First-principles data

At the r2SCAN+rVV10 level, amorphous Ga28Sb27Te39Se6 (remark: a learned potential made the glass) shows a phonon entropy Sph (T = 300 K) of 5.38 k_B per atom and a zero-point energy per atom of 21.5 meV per atom. At the r2SCAN+rVV10 level, Rb2Te2 [Pbam] shows a constant-volume heat capacity at 50 K of 68.4 J/(mol K), a constant-volume heat capacity at 100 K of 89.2 J/(mol K), a constant-volume heat capacity at 200 K of 96.8 J/(mol K), a constant-volume heat capacity at 298 K of 98.4 J/(mol K), a constant-volume heat capacity at 600 K of 99.6 J/(mol K) and a constant-volume heat capacity at 1000 K of 99.6 J/(mol K). At the r2SCAN+rVV10 level, Bi₃RbS₅ [Pnma] shows a constant-volume heat capacity at 50 K of 93.6 J/(mol K), a constant-volume heat capacity at 100 K of 158.4 J/(mol K), a constant-volume heat capacity at 200 K of 202.5 J/(mol K), a constant-volume heat capacity at 298 K of 214.2 J/(mol K), a constant-volume heat capacity at 600 K of 221.4 J/(mol K) and a constant-volume heat capacity at 1000 K of 223.2 J/(mol K). At the r2SCAN+U level, Mo₂MgO₄ [Fd3̄m] shows an entropy of lattice vibrations at 50 K of 6.3 J/(mol K), an entropy of lattice vibrations at 100 K of 25.2 J/(mol K), an entropy of lattice vibrations at 200 K of 74.2 J/(mol K), an entropy of lattice vibrations at 298 K of 121.1 J/(mol K), an entropy of lattice vibrations at 600 K of 225.4 J/(mol K) and an entropy of lattice vibrations at 1000 K of 310.1 J/(mol K).